First-principles data

| Formula | Space group | System | Theory | Remark | Result |
|---|---|---|---|---|---|
| SrNi4Sn12 | Im-3 | - | DFT (r2SCAN) | - | shear modulus of elasticity 24.3 GPa; E-modulus 65.7 GPa; Poisson's coefficient ν 0.35; crystal density 7.42 g cm⁻³; B 74.9 GPa; universal elastic anisotropy index 1.7 |
| BaIr2Si2 | P2_1/c | neutral Ba monovacancy, barium-rich environment | DFT (r2SCAN) | - | formation energy before geometry optimization 3.92 eV; change in net magnetisation 0.0 Bohr magnetons |
| Hf2Zr4Pt3AuNi2Al6 | Cm | - | SevenNet-l3i5 (machine-learned potential) | doubtful: the cell and its end members may not have kept one structure | excess enthalpy over a mechanical mixture of Amm2 HfZr2Pt2NiAl3 and Amm2 HfZr2Au2NiAl3 5.963 meV/atom |
| Ti2V3Fe | R-3m | - | hybrid DFT (HSE06) | - | density of electronic states g(E) within roughly 0.2 eV on either side of the Fermi level 0.452 states/eV per atom |
| W2Si | I4/mcm | - | DFT (PBEsol) | - | wavenumber of the lowest-lying optical phonon at the Brillouin zone centre (negative if imaginary) 111.1 cm-1 |
| Mn2NiAl3 | P4/mmm | (101) surface, 8.0 Å film | MGGAC | - | net spin moment 1.1 μB per atom |
| SnAsSe3 | - | nanosheet, two monolayers stacked with a 180° twist, selenium above selenium | DFT (LDA) | - | E_vac − EF 5.3 eV |
| Y3O4Br | Cmcm | temperature: 300 | Boltzmann equation in r2SCAN | - | κl,avg at T = 300 K (r²SCAN) 5.91 W/(m K); lattice thermal conductivity along the least conductive direction at 300 K (BTE, r2SCAN) 5.07 W/(m K); κL,max/κL,min at 300 K (r2SCAN, BTE) 1.48; r2SCAN average phonon linewidth-to-frequency ratio at 300 K 2.1 %; ratio of coherence conductivity κc to total lattice thermal conductivity κL at 300 K (BTE with the r2SCAN functional) 5.65 % |